Compound, Symmetry, Method, Volume per atom [Å3/atom]
AuHg2GaTe4 (gold mercury gallium telluride), I-4, MACE-MPA-0 (machine-learned potential), 34.2